DFT results

## Ti4Ge3Si [P21/m], Ge 3d core level, reference: germanium, in space group 227
r2SCAN results
core-electron binding energy (CEBE) measured from the Fermi level: 28.77 eV
BE shift: -0.59 eV
core-level shift excluding final-state screening: -0.34 eV
final-state contribution to the CLS: -0.25 eV

## ZnIrNiTi [I-4m2], Ir 4f XPS peak, reference: iridium, in space group 225
r2SCAN results
core-electron binding energy (CEBE) measured from the Fermi level: 60.15 eV
BE shift: -0.65 eV
core-level shift excluding final-state screening: -0.90 eV
final-state contribution to the CLS: 0.25 eV

## BaNb4O6 [P4/mmm], O 1s core level, reference: IrO2, in space group 136
r2SCAN results
core-electron binding energy (CEBE) measured from the Fermi level: 530.78 eV
BE shift: 0.78 eV
core-level shift excluding final-state screening: 0.16 eV
final-state contribution to the CLS: 0.62 eV

## Ge2TeSe [Pm], Se 3d core level, reference: 2H-NbSe2, in space group 194
r2SCAN results
core-electron binding energy (CEBE) measured from the Fermi level: 54.64 eV
BE shift: 1.54 eV
core-level shift excluding final-state screening: 1.31 eV
final-state contribution to the CLS: 0.23 eV